Calculated properties

r²SCAN+SOC run on Li5NbO5 (lithium niobium oxide) (C2/m, no. 12), mobile electrons finished: Seebeck coefficient at 300 K (doping 1e+18 per cm³) = -622 μV/K, Seebeck coefficient at 300 K (doping 1e+19 per cm³) = -425 μV/K, Seebeck coefficient at 300 K (doping 1e+20 per cm³) = -241 μV/K, Seebeck coefficient at 300 K (doping 1e+21 per cm³) = -96 μV/K
r²SCAN+SOC run on Ga2GeO5 (Pnnm, no. 58), hole transport (remark: The holes are so heavy that they may hop rather than move in bands, which the calculation assumes) finished: Seebeck coefficient at 300 K (doping 1e+18 per cm³) = 714 μV/K, Seebeck coefficient at 300 K (doping 1e+19 per cm³) = 516 μV/K, Seebeck coefficient at 300 K (doping 1e+20 per cm³) = 320 μV/K, Seebeck coefficient at 300 K (doping 1e+21 per cm³) = 142 μV/K
r²SCAN+SOC run on ordered Ga0.75Al0.25N (Pm, no. 6), mobile electrons finished: Seebeck coefficient at 300 K (doping 1e+18 per cm³) = -302 μV/K, Seebeck coefficient at 300 K (doping 1e+19 per cm³) = -127 μV/K, Seebeck coefficient at 300 K (doping 1e+20 per cm³) = -34 μV/K
HSE06+SOC run on ZnGeF6 (R-3, no. 148), mobile electrons finished: Seebeck coefficient at 300 K (doping 1e+18 per cm³) = -412 μV/K, Seebeck coefficient at 300 K (doping 1e+19 per cm³) = -220 μV/K, Seebeck coefficient at 300 K (doping 1e+20 per cm³) = -72 μV/K
r²SCAN+SOC run on CsCl-type CsBr (Pm-3m), electrons finished: Seebeck coefficient at 300 K (doping 1e+18 per cm³) = -510 μV/K, Seebeck coefficient at 300 K (doping 1e+19 per cm³) = -314 μV/K, Seebeck coefficient at 300 K (doping 1e+20 per cm³) = -136 μV/K, Seebeck coefficient at 300 K (doping 1e+21 per cm³) = -35 μV/K
HSE06+SOC run on In4Se3 (indium selenide) (Pnnm, no. 58), mobile electrons finished: Seebeck coefficient at 300 K (doping 1e+18 per cm³) = -280 μV/K, Seebeck coefficient at 300 K (doping 1e+19 per cm³) = -107 μV/K, Seebeck coefficient at 300 K (doping 1e+20 per cm³) = -46 μV/K
HSE06+SOC run on BiSbTe3 (P21/m, no. 11), hole transport finished: Seebeck coefficient at 300 K (doping 1e+18 per cm³) = 574 μV/K, Seebeck coefficient at 300 K (doping 1e+19 per cm³) = 388 μV/K, Seebeck coefficient at 300 K (doping 1e+20 per cm³) = 210 μV/K, Seebeck coefficient at 300 K (doping 1e+21 per cm³) = 53 μV/K
r²SCAN+SOC run on CaNb2F12 (calcium niobium fluoride) (C2, no. 5), mobile electrons (remark: The electrons are so heavy that they may hop rather than move in bands, which the calculation assumes) finished: Seebeck coefficient at 300 K (doping 1e+18 per cm³) = -794 μV/K, Seebeck coefficient at 300 K (doping 1e+19 per cm³) = -596 μV/K, Seebeck coefficient at 300 K (doping 1e+20 per cm³) = -397 μV/K, Seebeck coefficient at 300 K (doping 1e+21 per cm³) = -196 μV/K
r²SCAN+SOC run on intermetallic BaSn (Cmcm, no. 63), hole transport (remark: The undoped crystal's own electrons and holes change the coefficient by 10 μV/K or more up to 10²⁰ per cm³ at 300 K, up to 10²⁰ at 600 K and up to 10²¹ at 900 K, and the second set's often at heavier doping and lower temperature too. Those values, of which some even have their sign reversed, hang on the overlap, and on giving electrons and holes the same relaxation time. r2SCAN can close a real gap. HSE06 gives these bands no gap) finished: Seebeck coefficient at 300 K (doping 1e+18 per cm³) = -5 μV/K, Seebeck coefficient at 300 K (doping 1e+19 per cm³) = -4 μV/K, Seebeck coefficient at 300 K (doping 1e+20 per cm³) = -3 μV/K, Seebeck coefficient at 300 K (doping 1e+21 per cm³) = 7 μV/K
HSE06+SOC run on C6H8AgIN2 (P-1, no. 2), mobile electrons finished: Seebeck coefficient at 300 K (doping 1e+18 per cm³) = -612 μV/K, Seebeck coefficient at 300 K (doping 1e+19 per cm³) = -414 μV/K, Seebeck coefficient at 300 K (doping 1e+20 per cm³) = -217 μV/K, Seebeck coefficient at 300 K (doping 1e+21 per cm³) = -51 μV/K
r²SCAN+SOC run on ZnSn2O5 (Cmcm), electrons finished: Seebeck coefficient at 300 K (doping 1e+18 per cm³) = -316 μV/K, Seebeck coefficient at 300 K (doping 1e+19 per cm³) = -138 μV/K, Seebeck coefficient at 300 K (doping 1e+20 per cm³) = -36 μV/K
r²SCAN+SOC run on RbCdAuS2 (rubidium cadmium gold sulfide) (Pcca, no. 54), hole transport finished: Seebeck coefficient at 300 K (doping 1e+18 per cm³) = 499 μV/K, Seebeck coefficient at 300 K (doping 1e+19 per cm³) = 304 μV/K, Seebeck coefficient at 300 K (doping 1e+20 per cm³) = 130 μV/K, Seebeck coefficient at 300 K (doping 1e+21 per cm³) = 44 μV/K
r²SCAN+SOC run on CsTbS2 (cesium terbium sulfide) (R-3m, no. 166), hole transport finished: Seebeck coefficient at 300 K (doping 1e+18 per cm³) = 526 μV/K, Seebeck coefficient at 300 K (doping 1e+19 per cm³) = 333 μV/K, Seebeck coefficient at 300 K (doping 1e+20 per cm³) = 169 μV/K, Seebeck coefficient at 300 K (doping 1e+21 per cm³) = 71 μV/K
HSE06+SOC run on BaMoO4 (barium molybdenum oxide) (I41/amd, no. 141), mobile electrons finished: Seebeck coefficient at 300 K (doping 1e+18 per cm³) = -501 μV/K, Seebeck coefficient at 300 K (doping 1e+19 per cm³) = -305 μV/K, Seebeck coefficient at 300 K (doping 1e+20 per cm³) = -130 μV/K, Seebeck coefficient at 300 K (doping 1e+21 per cm³) = -33 μV/K
r²SCAN+SOC run on tetradymite (Bi2Te2S), mobile electrons (remark: The undoped crystal's own electrons and holes change the coefficient by 10 μV/K or more up to 10¹⁸ per cm³ at 300 K, up to 10¹⁹ at 600 K and up to 10¹⁹ at 900 K, and the second set's often at heavier doping and lower temperature too. Those values hang on the gap, and on giving electrons and holes the same relaxation time. r2SCAN usually makes a gap too narrow. HSE06 gives these bands a gap of 0.18 eV) finished: Seebeck coefficient at 300 K (doping 1e+18 per cm³) = -270 μV/K, Seebeck coefficient at 300 K (doping 1e+19 per cm³) = -120 μV/K, Seebeck coefficient at 300 K (doping 1e+20 per cm³) = -44 μV/K
r²SCAN+SOC run on ZnAl4As4Se (R3m), electrons finished: Seebeck coefficient at 300 K (doping 1e+18 per cm³) = -473 μV/K, Seebeck coefficient at 300 K (doping 1e+19 per cm³) = -278 μV/K, Seebeck coefficient at 300 K (doping 1e+20 per cm³) = -111 μV/K, Seebeck coefficient at 300 K (doping 1e+21 per cm³) = -23 μV/K
HSE06+SOC run on AgZnGaTe3 (silver zinc gallium telluride) (Cm, no. 8), mobile electrons finished: Seebeck coefficient at 300 K (doping 1e+18 per cm³) = -240 μV/K, Seebeck coefficient at 300 K (doping 1e+19 per cm³) = -128 μV/K, Seebeck coefficient at 300 K (doping 1e+20 per cm³) = -68 μV/K
HSE06+SOC run on defect chalcopyrite Al2HgS4, mobile electrons finished: Seebeck coefficient at 300 K (doping 1e+18 per cm³) = -330 μV/K, Seebeck coefficient at 300 K (doping 1e+19 per cm³) = -149 μV/K, Seebeck coefficient at 300 K (doping 1e+20 per cm³) = -41 μV/K
r²SCAN+SOC run on ZnS2 (zinc sulfide) (Pa-3, no. 205), mobile electrons finished: Seebeck coefficient at 300 K (doping 1e+18 per cm³) = -599 μV/K, Seebeck coefficient at 300 K (doping 1e+19 per cm³) = -402 μV/K, Seebeck coefficient at 300 K (doping 1e+20 per cm³) = -212 μV/K, Seebeck coefficient at 300 K (doping 1e+21 per cm³) = -74 μV/K
r²SCAN+SOC run on CuSc5S8 (F-43m), holes (remark: The undoped crystal's own electrons and holes change the coefficient by 10 μV/K or more up to 10¹⁸ per cm³ at 900 K, and the second set's often at heavier doping and lower temperature too. Those values hang on the gap, and on giving electrons and holes the same relaxation time. r2SCAN usually makes a gap too narrow. HSE06 gives these bands a gap of 2.09 eV) finished: Seebeck coefficient at 300 K (doping 1e+18 per cm³) = 705 μV/K, Seebeck coefficient at 300 K (doping 1e+19 per cm³) = 508 μV/K, Seebeck coefficient at 300 K (doping 1e+20 per cm³) = 314 μV/K, Seebeck coefficient at 300 K (doping 1e+21 per cm³) = 136 μV/K
r²SCAN+SOC run on YScO3 (yttrium scandium oxide) (R-3, no. 148), hole transport finished: Seebeck coefficient at 300 K (doping 1e+18 per cm³) = 817 μV/K, Seebeck coefficient at 300 K (doping 1e+19 per cm³) = 618 μV/K, Seebeck coefficient at 300 K (doping 1e+20 per cm³) = 420 μV/K, Seebeck coefficient at 300 K (doping 1e+21 per cm³) = 223 μV/K
HSE06+SOC run on InSeS (P21/c, no. 14), mobile electrons finished: Seebeck coefficient at 300 K (doping 1e+18 per cm³) = -478 μV/K, Seebeck coefficient at 300 K (doping 1e+19 per cm³) = -282 μV/K, Seebeck coefficient at 300 K (doping 1e+20 per cm³) = -113 μV/K, Seebeck coefficient at 300 K (doping 1e+21 per cm³) = -22 μV/K
r²SCAN+SOC run on K2Se2O7 (C2/c, no. 15), mobile electrons finished: Seebeck coefficient at 300 K (doping 1e+18 per cm³) = -456 μV/K, Seebeck coefficient at 300 K (doping 1e+19 per cm³) = -262 μV/K, Seebeck coefficient at 300 K (doping 1e+20 per cm³) = -99 μV/K, Seebeck coefficient at 300 K (doping 1e+21 per cm³) = -23 μV/K
HSE06+SOC run on intermetallic Ba2Sn (Pnma, no. 62), hole transport finished: Seebeck coefficient at 300 K (doping 1e+18 per cm³) = 407 μV/K, Seebeck coefficient at 300 K (doping 1e+19 per cm³) = 215 μV/K, Seebeck coefficient at 300 K (doping 1e+20 per cm³) = 67 μV/K, Seebeck coefficient at 300 K (doping 1e+21 per cm³) = 41 μV/K